DFT results

| Compound | Functional | Remark | Result |
|---|---|---|---|
| AuSn(10-11) (P6_3/mmc)/magnesium chloride (0001) (P-3m1) | r2SCAN+rVV10 | this method failed a lab check: work of separation | work per unit area to separate the interface into two free surfaces 0.260 J/m^2 |
| PdCoO2(0001) (R-3m)/zirconium nitride (100) (Fm-3m), lattice match 2 | r2SCAN+rVV10 | - | work per unit area to separate the interface into two free surfaces 4.58 J/m^2; d_min (film–substrate) 2.12 Å; work function difference (PdCoO2 minus ZrN) 5.70 eV |
| barium orthostannate (001) (I4/mmm)/Ca4P2O(001) (I4/mmm) | r2SCAN+rVV10 | - | work per unit area to separate the interface into two free surfaces 0.671 J/m^2; d_min (film–substrate) 2.39 Å; interface dipole -1.98 eV |
| barium zirconate (110) (Pm-3m)/PbTi3O7(100) (P2_1/m) | r2SCAN+rVV10 | - | work per unit area to separate the interface into two free surfaces 1.06 J/m^2; d_min (film–substrate) 1.84 Å; interface dipole 0.25 eV |
| ruthenium aluminide (110) on top of corundum-type alumina(11−20) | r2SCAN+rVV10 | this method failed a lab check: a work of adhesion's change between two substrates | reversible work per unit area to separate the interface into two free surfaces 1.46 J/m^2; work of adhesion Wad (at most 2γ_metal) 1.46 J/m^2; contact angle θ 117 deg |
| Ca4As2O(001) (I4/mmm)/aluminum antimonide (110) (F-43m) | r2SCAN+rVV10 | - | work per unit area to separate the interface into two free surfaces 0.486 J/m^2; d_min (film–substrate) 2.70 Å; interface dipole -1.58 eV |
| tantalum(100) (Im-3m)/zirconia(001) (P4_2/nmc) | r2SCAN+rVV10 | this method failed a lab check: work of separation | work per unit area to separate the interface into two free surfaces 2.49 J/m^2 |
| Ta2GaC(0001) (P6_3/mmc)/magnesium orthosilicate (101) (Pnma) | r2SCAN+rVV10 | this method failed a lab check: work of separation | work per unit area to separate the interface into two free surfaces 1.75 J/m^2 |
| cobalt aluminide (110) on top of vanadium nitride (001) | r2SCAN+rVV10 | - | reversible work per unit area to separate the interface into two free surfaces 2.02 J/m^2; work of adhesion Wad (at most 2γ_metal) 2.02 J/m^2; contact angle θ 104 deg; interfacial separation 1.55 Å |
| Pnnm CaCl2(010) on P4/nmm BaHI(001) | r2SCAN+rVV10 | - | work per unit area to separate the interface into two free surfaces 0.16 J/m^2; d_min (film–substrate) 3.19 Å; interface dipole 0.22 eV |
| rhodium monotelluride (10-11) (P6_3/mmc)/indium monoselenide (0001) (P-6m2) | r2SCAN+rVV10 | this method failed a lab check: work of separation | work per unit area to separate the interface into two free surfaces 0.31 J/m^2 |
| yttrium nitride (100) (Fm-3m)/magnesium oxide (100) (Fm-3m) | r2SCAN+rVV10 | - | work per unit area to separate the interface into two free surfaces 0.52 J/m^2; d_min (film–substrate) 2.54 Å; interface dipole 0.17 eV |